SrPd2AuGe [P4/nmm] | DFT (r2SCAN) | width of the photon-energy range with hyperbolic dispersion: 0.00 eV | mean imaginary part of the interband dielectric function from 800 to 2500 nm: 29
BaPd2Al [P63/mmc] | DFT (r2SCAN) | width of the photon-energy range with hyperbolic dispersion: 0.00 eV | mean imaginary part of the interband dielectric function from 800 to 2500 nm: 27
Y2CuSn6 [Cmmm] | DFT (r2SCAN) | width of the photon-energy range with hyperbolic dispersion: 0.00 eV | mean imaginary part of the interband dielectric function from 800 to 2500 nm: 51
Ag2Au3Ga2 [C2/m] | DFT (r2SCAN) | width of the photon-energy range with hyperbolic dispersion: 0.00 eV | mean imaginary part of the interband dielectric function from 800 to 2500 nm: 47
CaBi5 [Cmmm] | r2SCAN+rVV10 | width of the photon-energy range with hyperbolic dispersion: 0.00 eV | mean imaginary part of the interband dielectric function from 800 to 2500 nm: 72
La2PtAu3 [Pmm2] | DFT (r2SCAN) | width of the photon-energy range with hyperbolic dispersion: 0.00 eV | mean imaginary part of the interband dielectric function from 800 to 2500 nm: 24
NbAg4Zn5 [P4/mmm] | DFT (r2SCAN) | width of the photon-energy range with hyperbolic dispersion: 0.00 eV | mean imaginary part of the interband dielectric function from 800 to 2500 nm: 38
Hf2Ni3Cu2 [C2/m] | DFT (r2SCAN) | width of the photon-energy range with hyperbolic dispersion: 0.00 eV | mean imaginary part of the interband dielectric function from 800 to 2500 nm: 47
La2Ir4Ga3Ge [P-4m2] | DFT (r2SCAN) | width of the photon-energy range with hyperbolic dispersion: 0.00 eV | mean imaginary part of the interband dielectric function from 800 to 2500 nm: 31
Zn2In3Ga9 [Immm] | DFT (r2SCAN) | width of the photon-energy range with hyperbolic dispersion: 0.00 eV | mean imaginary part of the interband dielectric function from 800 to 2500 nm: 114
AgAu4Zn8 [Pmm2] | DFT (r2SCAN) | width of the photon-energy range with hyperbolic dispersion: 0.00 eV | mean imaginary part of the interband dielectric function from 800 to 2500 nm: 55
PdAgSn [P4/nmm] | DFT (r2SCAN) | width of the photon-energy range with hyperbolic dispersion: 0.00 eV | mean imaginary part of the interband dielectric function from 800 to 2500 nm: 23
MgInBi [Pnma] | r2SCAN+rVV10 | width of the photon-energy range with hyperbolic dispersion: 0.00 eV | mean imaginary part of the interband dielectric function from 800 to 2500 nm: 42
NiRh5In6 [P2/m] | DFT (r2SCAN) | width of the photon-energy range with hyperbolic dispersion: 0.00 eV | mean imaginary part of the interband dielectric function from 800 to 2500 nm: 19
Y3Pd3Al8 [Immm] | DFT (r2SCAN) | width of the photon-energy range with hyperbolic dispersion: 0.00 eV | mean imaginary part of the interband dielectric function from 800 to 2500 nm: 38
LaNi2Si [P63/mmc] | DFT (r2SCAN) | width of the photon-energy range with hyperbolic dispersion: 0.00 eV | mean imaginary part of the interband dielectric function from 800 to 2500 nm: 26
CaNiSi [C2/m] | DFT (r2SCAN) | width of the photon-energy range with hyperbolic dispersion: 0.00 eV | mean imaginary part of the interband dielectric function from 800 to 2500 nm: 24
Sc2BC2 [I4/mmm] | DFT (r2SCAN) | width of the photon-energy range with hyperbolic dispersion: 0.00 eV | mean imaginary part of the interband dielectric function from 800 to 2500 nm: 9.3
Ca5Pt2Ag2 [Cmce] | DFT (r2SCAN) | width of the photon-energy range with hyperbolic dispersion: 0.00 eV | mean imaginary part of the interband dielectric function from 800 to 2500 nm: 33
Y2Ni2Ag3 [Cmmm] | DFT (r2SCAN) | width of the photon-energy range with hyperbolic dispersion: 0.00 eV | mean imaginary part of the interband dielectric function from 800 to 2500 nm: 36
CaBi [P4/mmm] | r2SCAN+rVV10 | width of the photon-energy range with hyperbolic dispersion: 1.66 eV | mean imaginary part of the interband dielectric function from 800 to 2500 nm: 1.1
TiNb6Mo2 [C2/m] | DFT (r2SCAN) | width of the photon-energy range with hyperbolic dispersion: 0.00 eV | mean imaginary part of the interband dielectric function from 800 to 2500 nm: 51
Ba2Ge2Bi [P4/mbm] | r2SCAN+rVV10 | width of the photon-energy range with hyperbolic dispersion: 0.00 eV | mean imaginary part of the interband dielectric function from 800 to 2500 nm: 24
Ba2Au5Ge2 [P4/mmm] | DFT (r2SCAN) | width of the photon-energy range with hyperbolic dispersion: 0.00 eV | mean imaginary part of the interband dielectric function from 800 to 2500 nm: 15